KAgCl2 [Cmcm]
functional: r2SCAN+rVV10
energy above the hull (EAH): 34 meV atom⁻¹
cohesive energy: 3.13 eV/atom
density: 3.39 g/cm3

rhombohedral Br3 Cr1 Hg1 [R-3]
functional: r2SCAN+U+rVV10
energy above the hull (EAH): 82 meV atom⁻¹
density: 5.32 g/cm3
formation energy per atom including spin-orbit coupling: -0.695 eV/atom

Ca2Mo3O8 [P-1]
functional: r2SCAN+U
energy above the hull (EAH): 46 meV atom⁻¹
density: 4.72 g/cm3

Rb3SeI [Pnma]
functional: r2SCAN+rVV10
energy above the hull (EAH): 30 meV atom⁻¹
cohesive energy: 2.74 eV/atom
density: 3.48 g/cm3
formation energy per atom including spin-orbit coupling: -1.406 eV/atom

rhombohedral S3 Se1 Ta1 Tl3 [R3m]
functional: r2SCAN+rVV10
energy above the hull (EAH): 0.0 meV atom⁻¹
cohesive energy: 4.18 eV/atom
density: 7.02 g/cm3
formation energy per atom including spin-orbit coupling: -0.706 eV/atom

tetragonal F5 Li2 Pb1 Rb1 [P4/mmm]
functional: r²SCAN
energy above the hull (EAH): 18 meV atom⁻¹
cohesive energy: 4.13 eV/atom
density: 5.34 g/cm3
formation energy per atom including spin-orbit coupling: -2.853 eV/atom

orthorhombic Li2 Mg1 Se4 Si1 [Pmn2₁]
functional: r²SCAN
energy above the hull (EAH): 0.0 meV atom⁻¹
cohesive energy: 3.60 eV/atom
density: 3.36 g/cm3

CsTlTe2 [I4/mcm]
functional: r2SCAN+rVV10
energy above the hull (EAH): 11 meV atom⁻¹
cohesive energy: 2.73 eV/atom
density: 6.24 g/cm3
formation energy per atom including spin-orbit coupling: -0.697 eV/atom

Na5Li3Cl8 [R-3m]
functional: r²SCAN
energy above the hull (EAH): 17 meV atom⁻¹
cohesive energy: 3.35 eV/atom
density: 2.17 g/cm3

Rb2Ag(CO3)2 [C2/m]
functional: r²SCAN
energy above the hull (EAH): 0.0 meV atom⁻¹
cohesive energy: 4.82 eV/atom
density: 3.77 g/cm3

trigonal Br6 Hg1 Np1 Sr1 [P312]
functional: r2SCAN+rVV10
energy above the hull (EAH): 167 meV atom⁻¹
cohesive energy: 3.45 eV/atom
density: 4.70 g/cm3
formation energy per atom including spin-orbit coupling: -1.602 eV/atom

Tl2AgUS4 [P2/m]
functional: r2SCAN+rVV10
energy above the hull (EAH): 18 meV atom⁻¹
cohesive energy: 4.16 eV/atom
density: 7.54 g/cm3
formation energy per atom including spin-orbit coupling: -0.860 eV/atom

orthorhombic Al1 Cu1 S1 Se1 [I2₁2₁2₁]
functional: r²SCAN
energy above the hull (EAH): 9 meV atom⁻¹
cohesive energy: 4.10 eV/atom
density: 4.20 g/cm3

triclinic Ca2 Cu1 Ir1 O6 [P-1]
functional: r²SCAN
energy above the hull (EAH): 56 meV atom⁻¹
cohesive energy: 5.02 eV/atom
density: 6.17 g/cm3
formation energy per atom including spin-orbit coupling: -1.808 eV/atom

tetragonal Ba1 Cu2 Ge1 S4 [I-42m]
functional: r²SCAN
energy above the hull (EAH): 63 meV atom⁻¹
cohesive energy: 4.10 eV/atom
density: 4.50 g/cm3
experimental value: Ba1 Cu2 Ge1 S4 (trigonal): density 4.32 g/cm³ (directly measured, not X-ray)

hexagonal Ba4 F6 O1 [P6₃mc]
functional: r²SCAN
energy above the hull (EAH): 55 meV atom⁻¹
cohesive energy: 5.35 eV/atom
density: 5.10 g/cm3

monoclinic Ag2 C1 O3 [C2/c]
functional: r²SCAN
energy above the hull (EAH): 51 meV atom⁻¹
cohesive energy: 4.45 eV/atom
density: 5.92 g/cm3
experimental value: Ag2 C1 O3 (monoclinic, P21/m): density 6.077 g/cm³ (293 K)

orthorhombic Hg2 Mg1 S3 [Imm2]
functional: r2SCAN+rVV10
energy above the hull (EAH): 54 meV atom⁻¹
cohesive energy: 2.76 eV/atom
density: 5.90 g/cm3
formation energy per atom including spin-orbit coupling: -0.682 eV/atom

Ba4Bi2S [C2/m]
functional: r2SCAN+rVV10
energy above the hull (EAH): 93 meV atom⁻¹
cohesive energy: 3.89 eV/atom
density: 5.88 g/cm3
formation energy per atom including spin-orbit coupling: -1.439 eV/atom

monoclinic Ag1 Nb3 O8 [Cm]
functional: r²SCAN
energy above the hull (EAH): 72 meV atom⁻¹
cohesive energy: 6.23 eV/atom
density: 4.90 g/cm3

rhombohedral Br6 Sr1 Tl4 [R-3c]
functional: r2SCAN+rVV10
energy above the hull (EAH): 47 meV atom⁻¹
cohesive energy: 3.15 eV/atom
density: 6.03 g/cm3
formation energy per atom including spin-orbit coupling: -1.248 eV/atom

monoclinic Cd1 O6 Rh1 Sr2 [P2₁/c]
functional: r²SCAN
energy above the hull (EAH): 4 meV atom⁻¹
cohesive energy: 4.53 eV/atom
density: 6.01 g/cm3

C12H12Cl2CuN4O10 [P-1]
functional: r2SCAN+rVV10
energy above the hull (EAH): 565 meV atom⁻¹
cohesive energy: 4.48 eV/atom
density: 1.99 g/cm3

orthorhombic B2 K2 O10 Se3 [Pnma]
functional: r²SCAN
energy above the hull (EAH): 0.0 meV atom⁻¹
cohesive energy: 4.58 eV/atom
density: 3.10 g/cm3